1. weberite-type Ag$_2$O$_7$Te$_2$, CB electrons: r²SCAN + spin-orbit coupling (remark: The undoped crystal's own electrons and holes change the coefficient by 10 μV/K or more up to 10²⁰ per cm³ at 300 K, up to 10²⁰ at 600 K and up to 10²⁰ at 900 K, and the second set's often at heavier doping and lower temperature too. Those values hang on the overlap, and on giving electrons and holes the same relaxation time. r2SCAN can close a real gap. HSE06 gives these bands a gap of 0.65 eV) thermoelectric power (TEP) at 300 K with doping of 1e+18 per cubic centimetre -67 μV K⁻¹, thermoelectric power (TEP) at 300 K with doping of 1e+19 per cubic centimetre -68 μV K⁻¹, thermoelectric power (TEP) at 300 K with doping of 1e+20 per cubic centimetre -74 μV K⁻¹, thermoelectric power (TEP) at 300 K with doping of 1e+21 per cubic centimetre -18 μV K⁻¹
2. Ba$_2$BiS$_5$Sb [No. 36], mobile holes (h⁺): r²SCAN + spin-orbit coupling (remark: The undoped crystal's own electrons and holes change the coefficient by 10 μV/K or more up to 10²⁰ per cm³ at 300 K, up to 10²⁰ at 600 K and up to 10²⁰ at 900 K, and the second set's often at heavier doping and lower temperature too. Those values hang on the gap, and on giving electrons and holes the same relaxation time. r2SCAN can close a real gap. HSE06 gives these bands a gap of 0.22 eV) thermoelectric power (TEP) at 300 K with doping of 1e+18 per cubic centimetre 29 μV K⁻¹, thermoelectric power (TEP) at 300 K with doping of 1e+19 per cubic centimetre 64 μV K⁻¹, thermoelectric power (TEP) at 300 K with doping of 1e+20 per cubic centimetre 122 μV K⁻¹
3. BaO$_{13}$S$_4$ [No. 15], mobile holes (h⁺): r²SCAN + spin-orbit coupling (remark: The holes are so heavy that they may hop rather than move in bands, which the calculation assumes) thermoelectric power (TEP) at 300 K with doping of 1e+18 per cubic centimetre 779 μV K⁻¹, thermoelectric power (TEP) at 300 K with doping of 1e+19 per cubic centimetre 581 μV K⁻¹, thermoelectric power (TEP) at 300 K with doping of 1e+20 per cubic centimetre 382 μV K⁻¹, thermoelectric power (TEP) at 300 K with doping of 1e+21 per cubic centimetre 180 μV K⁻¹
4. tetragonal Si$_2$W [No. 139], mobile holes (h⁺): r²SCAN + spin-orbit coupling (remark: The undoped crystal's own electrons and holes change the coefficient by 10 μV/K or more up to 10²⁰ per cm³ at 300 K, up to 10²¹ at 600 K and up to 10²¹ at 900 K, and the second set's often at heavier doping and lower temperature too. Those values, of which some even have their sign reversed, hang on the overlap, and on giving electrons and holes the same relaxation time. HSE06 gives these bands no gap) thermoelectric power (TEP) at 300 K with doping of 1e+18 per cubic centimetre -1 μV K⁻¹, thermoelectric power (TEP) at 300 K with doping of 1e+19 per cubic centimetre -1 μV K⁻¹, thermoelectric power (TEP) at 300 K with doping of 1e+20 per cubic centimetre -1 μV K⁻¹, thermoelectric power (TEP) at 300 K with doping of 1e+21 per cubic centimetre 2 μV K⁻¹
5. CuGaSe$_3$Zn [No. 8], CB electrons: HSE06 + spin-orbit coupling thermoelectric power (TEP) at 300 K with doping of 1e+18 per cubic centimetre -230 μV K⁻¹, thermoelectric power (TEP) at 300 K with doping of 1e+19 per cubic centimetre -81 μV K⁻¹, thermoelectric power (TEP) at 300 K with doping of 1e+20 per cubic centimetre -26 μV K⁻¹
6. GeMgNa$_2$O$_4$ [No. 7], mobile holes (h⁺): r²SCAN + spin-orbit coupling (remark: The holes are so heavy that they may hop rather than move in bands, which the calculation assumes) thermoelectric power (TEP) at 300 K with doping of 1e+18 per cubic centimetre 769 μV K⁻¹, thermoelectric power (TEP) at 300 K with doping of 1e+19 per cubic centimetre 571 μV K⁻¹, thermoelectric power (TEP) at 300 K with doping of 1e+20 per cubic centimetre 374 μV K⁻¹, thermoelectric power (TEP) at 300 K with doping of 1e+21 per cubic centimetre 187 μV K⁻¹
7. Nb$_2$O$_7$Sn$_2$ [No. 12], mobile holes (h⁺): HSE06 + spin-orbit coupling thermoelectric power (TEP) at 300 K with doping of 1e+18 per cubic centimetre 505 μV K⁻¹, thermoelectric power (TEP) at 300 K with doping of 1e+19 per cubic centimetre 309 μV K⁻¹, thermoelectric power (TEP) at 300 K with doping of 1e+20 per cubic centimetre 132 μV K⁻¹, thermoelectric power (TEP) at 300 K with doping of 1e+21 per cubic centimetre 36 μV K⁻¹
8. AlFO$_4$Sr$_3$ [No. 140], mobile holes (h⁺): HSE06 + spin-orbit coupling thermoelectric power (TEP) at 300 K with doping of 1e+18 per cubic centimetre 679 μV K⁻¹, thermoelectric power (TEP) at 300 K with doping of 1e+19 per cubic centimetre 481 μV K⁻¹, thermoelectric power (TEP) at 300 K with doping of 1e+20 per cubic centimetre 287 μV K⁻¹, thermoelectric power (TEP) at 300 K with doping of 1e+21 per cubic centimetre 117 μV K⁻¹
9. C$_6$H$_6$BrCdNO$_3$ [No. 2], mobile holes (h⁺): r²SCAN + spin-orbit coupling (remark: The holes are so heavy that they may hop rather than move in bands, which the calculation assumes) thermoelectric power (TEP) at 300 K with doping of 1e+18 per cubic centimetre 724 μV K⁻¹, thermoelectric power (TEP) at 300 K with doping of 1e+19 per cubic centimetre 526 μV K⁻¹, thermoelectric power (TEP) at 300 K with doping of 1e+20 per cubic centimetre 329 μV K⁻¹, thermoelectric power (TEP) at 300 K with doping of 1e+21 per cubic centimetre 142 μV K⁻¹
10. O$_4$SbSc [No. 65], CB electrons: HSE06 + spin-orbit coupling thermoelectric power (TEP) at 300 K with doping of 1e+18 per cubic centimetre -367 μV K⁻¹, thermoelectric power (TEP) at 300 K with doping of 1e+19 per cubic centimetre -180 μV K⁻¹, thermoelectric power (TEP) at 300 K with doping of 1e+20 per cubic centimetre -54 μV K⁻¹
11. BiO$_3$Sc [No. 62], mobile holes (h⁺): r²SCAN + spin-orbit coupling thermoelectric power (TEP) at 300 K with doping of 1e+18 per cubic centimetre 705 μV K⁻¹, thermoelectric power (TEP) at 300 K with doping of 1e+19 per cubic centimetre 507 μV K⁻¹, thermoelectric power (TEP) at 300 K with doping of 1e+20 per cubic centimetre 310 μV K⁻¹, thermoelectric power (TEP) at 300 K with doping of 1e+21 per cubic centimetre 125 μV K⁻¹
12. Cs3(B12H12)Cl [R-3m], electrons: HSE06 + spin-orbit coupling thermoelectric power (TEP) at 300 K with doping of 1e+18 per cubic centimetre -384 μV K⁻¹, thermoelectric power (TEP) at 300 K with doping of 1e+19 per cubic centimetre -195 μV K⁻¹, thermoelectric power (TEP) at 300 K with doping of 1e+20 per cubic centimetre -62 μV K⁻¹
13. BaYCuSeS2 [Cmcm], holes: r²SCAN + spin-orbit coupling thermoelectric power (TEP) at 300 K with doping of 1e+18 per cubic centimetre 503 μV K⁻¹, thermoelectric power (TEP) at 300 K with doping of 1e+19 per cubic centimetre 310 μV K⁻¹, thermoelectric power (TEP) at 300 K with doping of 1e+20 per cubic centimetre 153 μV K⁻¹, thermoelectric power (TEP) at 300 K with doping of 1e+21 per cubic centimetre 61 μV K⁻¹
14. Ba$_6$H$_{26}$Mg$_7$ [No. 71], CB electrons: HSE06 + spin-orbit coupling thermoelectric power (TEP) at 300 K with doping of 1e+18 per cubic centimetre -560 μV K⁻¹, thermoelectric power (TEP) at 300 K with doping of 1e+19 per cubic centimetre -362 μV K⁻¹, thermoelectric power (TEP) at 300 K with doping of 1e+20 per cubic centimetre -169 μV K⁻¹, thermoelectric power (TEP) at 300 K with doping of 1e+21 per cubic centimetre -15 μV K⁻¹
15. LaSnZn [No. 194], CB electrons: r²SCAN + spin-orbit coupling (remark: The undoped crystal's own electrons and holes change the coefficient by 10 μV/K or more up to 10²¹ per cm³ at 300 K, up to 10²¹ at 600 K and up to 10²¹ at 900 K, and the second set's often at heavier doping and lower temperature too. Those values hang on the overlap, and on giving electrons and holes the same relaxation time. r2SCAN can close a real gap. HSE06 gives these bands no gap) thermoelectric power (TEP) at 300 K with doping of 1e+18 per cubic centimetre -23 μV K⁻¹, thermoelectric power (TEP) at 300 K with doping of 1e+19 per cubic centimetre -23 μV K⁻¹, thermoelectric power (TEP) at 300 K with doping of 1e+20 per cubic centimetre -23 μV K⁻¹
16. orthorhombic F$_3$Y [No. 62], mobile holes (h⁺): r²SCAN + spin-orbit coupling (remark: The holes are so heavy that they may hop rather than move in bands, which the calculation assumes) thermoelectric power (TEP) at 300 K with doping of 1e+18 per cubic centimetre 830 μV K⁻¹, thermoelectric power (TEP) at 300 K with doping of 1e+19 per cubic centimetre 632 μV K⁻¹, thermoelectric power (TEP) at 300 K with doping of 1e+20 per cubic centimetre 433 μV K⁻¹, thermoelectric power (TEP) at 300 K with doping of 1e+21 per cubic centimetre 236 μV K⁻¹
17. AlBiO$_3$ [No. 160], CB electrons: r²SCAN + spin-orbit coupling thermoelectric power (TEP) at 300 K with doping of 1e+18 per cubic centimetre -478 μV K⁻¹, thermoelectric power (TEP) at 300 K with doping of 1e+19 per cubic centimetre -281 μV K⁻¹, thermoelectric power (TEP) at 300 K with doping of 1e+20 per cubic centimetre -107 μV K⁻¹, thermoelectric power (TEP) at 300 K with doping of 1e+21 per cubic centimetre -27 μV K⁻¹
18. K4PbO4 [P-1], holes: r²SCAN + spin-orbit coupling (remark: The holes are so heavy that they may hop rather than move in bands, which the calculation assumes) thermoelectric power (TEP) at 300 K with doping of 1e+18 per cubic centimetre 814 μV K⁻¹, thermoelectric power (TEP) at 300 K with doping of 1e+19 per cubic centimetre 616 μV K⁻¹, thermoelectric power (TEP) at 300 K with doping of 1e+20 per cubic centimetre 418 μV K⁻¹, thermoelectric power (TEP) at 300 K with doping of 1e+21 per cubic centimetre 222 μV K⁻¹
19. Li2SrTa2O7 [I4/mmm], electrons: r²SCAN + spin-orbit coupling thermoelectric power (TEP) at 300 K with doping of 1e+18 per cubic centimetre -485 μV K⁻¹, thermoelectric power (TEP) at 300 K with doping of 1e+19 per cubic centimetre -288 μV K⁻¹, thermoelectric power (TEP) at 300 K with doping of 1e+20 per cubic centimetre -108 μV K⁻¹, thermoelectric power (TEP) at 300 K with doping of 1e+21 per cubic centimetre -21 μV K⁻¹
20. KCdSb [P4/nmm], holes: HSE06 + spin-orbit coupling thermoelectric power (TEP) at 300 K with doping of 1e+18 per cubic centimetre 120 μV K⁻¹, thermoelectric power (TEP) at 300 K with doping of 1e+19 per cubic centimetre 248 μV K⁻¹, thermoelectric power (TEP) at 300 K with doping of 1e+20 per cubic centimetre 84 μV K⁻¹, thermoelectric power (TEP) at 300 K with doping of 1e+21 per cubic centimetre 33 μV K⁻¹
21. MgO$_4$Zn$_3$ [No. 31], mobile holes (h⁺): r²SCAN + spin-orbit coupling thermoelectric power (TEP) at 300 K with doping of 1e+18 per cubic centimetre 676 μV K⁻¹, thermoelectric power (TEP) at 300 K with doping of 1e+19 per cubic centimetre 479 μV K⁻¹, thermoelectric power (TEP) at 300 K with doping of 1e+20 per cubic centimetre 289 μV K⁻¹, thermoelectric power (TEP) at 300 K with doping of 1e+21 per cubic centimetre 129 μV K⁻¹
22. Ni3Ga7 [Im-3m], holes: r²SCAN + spin-orbit coupling (remark: The undoped crystal's own electrons and holes change the coefficient by 10 μV/K or more up to 10²¹ per cm³ at 300 K, up to 10²¹ at 600 K and up to 10²¹ at 900 K, and the second set's often at heavier doping and lower temperature too. Those values, of which some even have their sign reversed, hang on the overlap, and on giving electrons and holes the same relaxation time. HSE06 gives these bands no gap) thermoelectric power (TEP) at 300 K with doping of 1e+18 per cubic centimetre -4 μV K⁻¹, thermoelectric power (TEP) at 300 K with doping of 1e+19 per cubic centimetre -4 μV K⁻¹, thermoelectric power (TEP) at 300 K with doping of 1e+20 per cubic centimetre -3 μV K⁻¹, thermoelectric power (TEP) at 300 K with doping of 1e+21 per cubic centimetre -6 μV K⁻¹
23. rock-salt LaP [Fm-3m], holes: r²SCAN + spin-orbit coupling (remark: The undoped crystal's own electrons and holes change the coefficient by 10 μV/K or more up to 10¹⁹ per cm³ at 300 K, up to 10²⁰ at 600 K and up to 10²⁰ at 900 K, and the second set's often at heavier doping and lower temperature too. Those values, of which some even have their sign reversed, hang on the gap, and on giving electrons and holes the same relaxation time. r2SCAN usually makes a gap too narrow. HSE06 gives these bands a gap of 0.07 eV) thermoelectric power (TEP) at 300 K with doping of 1e+18 per cubic centimetre -92 μV K⁻¹, thermoelectric power (TEP) at 300 K with doping of 1e+19 per cubic centimetre 105 μV K⁻¹, thermoelectric power (TEP) at 300 K with doping of 1e+20 per cubic centimetre 124 μV K⁻¹, thermoelectric power (TEP) at 300 K with doping of 1e+21 per cubic centimetre 65 μV K⁻¹
24. tetradymite (Bi2Te2S) [R-3m], electrons: HSE06 + spin-orbit coupling thermoelectric power (TEP) at 300 K with doping of 1e+18 per cubic centimetre -249 μV K⁻¹, thermoelectric power (TEP) at 300 K with doping of 1e+19 per cubic centimetre -102 μV K⁻¹, thermoelectric power (TEP) at 300 K with doping of 1e+20 per cubic centimetre -38 μV K⁻¹